Computed values

At the r2SCAN level, CsGeB<sub>3</sub>O<sub>7</sub> (space group Pna2<sub>1</sub>, No. 33) shows a mean net atomic charge of Cs from Bader analysis of 0.92 e, a mean net atomic charge of Ge from Bader analysis of 2.52 e, a mean net atomic charge of B from Bader analysis of 2.43 e and a mean net atomic charge of O from Bader analysis of -1.53 e.
At the r2SCAN level, Cu4GeP10 (space group R3m) shows a mean net atomic charge of Cu from Bader analysis of 0.27 e, a mean net atomic charge of Ge from Bader analysis of 0.47 e and a mean net atomic charge of P from Bader analysis of -0.15 e.